Simulation summary

With r²SCAN, we obtain for MoFeSi (Pnma) an average Bader charge of Mo of 0.45 e, an average Bader charge of Fe of 0.05 e and an average Bader charge of Si of -0.51 e. Calculations on Y3Ni2Al7 (R-3m, No. 166) with r²SCAN yield an average Bader charge of Y of 1.48 e, an average Bader charge of Ni of -2.75 e and an average Bader charge of Al of 0.15 e. Calculations on Cs2Li3GaO4 (Ibam) with r²SCAN yield an average Bader charge of Cs of 0.81 e, an average Bader charge of Li of 0.88 e, an average Bader charge of Ga of 1.76 e and an average Bader charge of O of -1.50 e. Calculations on VB3 (R-3m) with r²SCAN yield an average Bader charge of V of 1.28 e and an average Bader charge of B of -0.43 e. With r²SCAN, we obtain for Mg2Rh5SnB2 (P4/mbm) an average Bader charge of Mg of 1.64 e, an average Bader charge of Rh of -0.76 e, an average Bader charge of Sn of 0.57 e and an average Bader charge of B of -0.03 e. Calculations on MgIr2Sn (Fm-3m, No. 225) with r²SCAN yield an average Bader charge of Mg of 1.64 e, an average Bader charge of Ir of -1.29 e and an average Bader charge of Sn of 0.95 e. Calculations on rubidium iron pyrophosphate (RbFeP2O7) (P2_1/c, No. 14) with r2SCAN+U yield an average Bader charge of Rb of 0.90 e, an average Bader charge of Fe of 2.09 e, an average Bader charge of P of 3.88 e and an average Bader charge of O of -1.54 e. Calculations on Sc4Rh3Pt (R-3m, No. 166) with r²SCAN yield an average Bader charge of Sc of 1.60 e, an average Bader charge of Rh of -1.50 e and an average Bader charge of Pt of -1.89 e. With r2SCAN+rVV10, we obtain for La4ReBr5 (C2/m) an average Bader charge of La of 1.47 e, an average Bader charge of Re of -2.08 e and an average Bader charge of Br of -0.76 e. With r²SCAN, we obtain for Ta3Fe4Ga (R-3m, No. 166) an average Bader charge of Ta of 0.92 e, an average Bader charge of Fe of -0.66 e and an average Bader charge of Ga of -0.12 e. Calculations on TlCaPS4 (P2_1/m, No. 11) with r2SCAN+rVV10 yield an average Bader charge of Tl of 0.69 e, an average Bader charge of Ca of 1.55 e, an average Bader charge of P of 1.58 e and an average Bader charge of S of -0.96 e. With r²SCAN, we obtain for Sc2Rh3Pt3 (Pmmm) an average Bader charge of Sc of 1.66 e, an average Bader charge of Rh of -0.36 e and an average Bader charge of Pt of -0.75 e. Calculations on La2Ni3AgAs4 (P-4m2, No. 115) with r²SCAN yield an average Bader charge of La of 1.59 e, an average Bader charge of Ni of -0.11 e, an average Bader charge of Ag of -0.11 e and an average Bader charge of As of -0.69 e. With r²SCAN, we obtain for La2CoIr3Si4 (P-4m2, No. 115) an average Bader charge of La of 1.58 e, an average Bader charge of Co of -0.24 e, an average Bader charge of Ir of -1.64 e and an average Bader charge of Si of 0.50 e. Calculations on Sr3Y3MgTe8 (R-3m) with r2SCAN+rVV10 yield an average Bader charge of Sr of 1.45 e, an average Bader charge of Y of 1.83 e, an average Bader charge of Mg of 1.65 e and an average Bader charge of Te of -1.43 e. Calculations on LaAlSi2 (Pnma, No. 62) with r²SCAN yield an average Bader charge of La of 1.39 e, an average Bader charge of Al of 1.47 e and an average Bader charge of Si of -1.43 e.